DFT results

Task: estimate the DFT (r2SCAN) result for La3Mg3AuTl2 (space group No. 189).
Answer: hull distance 5 meV per atom, E_coh 3.28 eV/atom, density of states at the Fermi level 0.94 per eV per atom, unrenormalised electronic heat capacity coefficient 19.89 mJ/(mol K²), ρ_calc 7.31 g/cm³ and E_form (SOC) -0.596 eV/atom

Q: What does DFT (r2SCAN) give for ZnVO3F (space group No. 11)?
A: The S_vib at 50 K is 8.4 J/(mol K), the S_vib at 100 K is 31.2 J/(mol K), the S_vib at 200 K is 81.0 J/(mol K), the S_vib at 298 K is 123.0 J/(mol K), the S_vib at 600 K is 211.8 J/(mol K) and the S_vib at 1000 K is 284.4 J/(mol K).

Task: estimate the DFT (r2SCAN) result for Ca3ZnGa3 (space group No. 12).
Answer: hull distance 15 meV per atom, E_coh 2.82 eV/atom, density of states at the Fermi level 0.51 per eV per atom, unrenormalised electronic heat capacity coefficient 8.47 mJ/(mol K²) and ρ_calc 3.93 g/cm³

Q: What does PBEsol+DMFT give for Pt4NiAg (space group No. 123)?
A: The γel is 27.570 mJ/(mol K²).

Task: estimate the DFT (r2SCAN) result for CuAl2O4 (space group I41/amd).
Answer: Cv(50 K) 10.5 J/(mol K), Cv(100 K) 32.9 J/(mol K), Cv(200 K) 86.1 J/(mol K), Cv(298 K) 120.4 J/(mol K), Cv(600 K) 157.5 J/(mol K) and Cv(1000 K) 168.0 J/(mol K)
In experiments on CuAl2O4 (Fd-3m), the heat capacity is 127.09 J/(mol K) (298 K).

Task: estimate the PBEsol+DMFT result for WVS3Se (space group No. 156).
Answer: γel 12.498 mJ/(mol K²)

Task: estimate the r2SCAN+U result for CaBi2MnO6 (space group No. 146).
Answer: S_vib at 50 K 26 J/(mol K), S_vib at 100 K 72 J/(mol K), S_vib at 200 K 161 J/(mol K), S_vib at 298 K 235 J/(mol K), S_vib at 600 K 390 J/(mol K) and S_vib at 1000 K 513 J/(mol K)

Q: What does r2SCAN+rVV10 give for As2Se2S (space group No. 12)?
A: The Cv(50 K) is 46.0 J/(mol K), the Cv(100 K) is 85.0 J/(mol K), the Cv(200 K) is 111.5 J/(mol K), the Cv(298 K) is 118.5 J/(mol K), the Cv(600 K) is 123.0 J/(mol K) and the Cv(1000 K) is 124.0 J/(mol K).

Task: estimate the DFT (r2SCAN) result for Ta2WMo (space group No. 123).
Answer: hull distance 8 meV per atom, E_coh 7.53 eV/atom, density of states at the Fermi level 0.69 per eV per atom, unrenormalised electronic heat capacity coefficient 6.52 mJ/(mol K²), ρ_calc 15.95 g/cm³ and E_form (SOC) -0.151 eV/atom

Task: estimate the r2SCAN+rVV10 result for Gd2GeCl2 (space group No. 164).
Answer: S_vib at 50 K 22.0 J/(mol K), S_vib at 100 K 69.0 J/(mol K), S_vib at 200 K 141.0 J/(mol K), S_vib at 298 K 188.0 J/(mol K), S_vib at 600 K 273.5 J/(mol K) and S_vib at 1000 K 336.5 J/(mol K)

Task: estimate the DFT (r2SCAN) result for MgNb2B6 (space group No. 191).
Answer: hull distance 0.0 meV per atom, E_coh 6.38 eV/atom, density of states at the Fermi level 0.16 per eV per atom, unrenormalised electronic heat capacity coefficient 3.51 mJ/(mol K²) and ρ_calc 5.53 g/cm³

Q: What does r2SCAN+U give for Ag2ZnFeF7 (space group No. 74)?
A: The S_vib at 50 K is 46 J/(mol K), the S_vib at 100 K is 120 J/(mol K), the S_vib at 200 K is 245 J/(mol K), the S_vib at 298 K is 337 J/(mol K), the S_vib at 600 K is 515 J/(mol K) and the S_vib at 1000 K is 652 J/(mol K).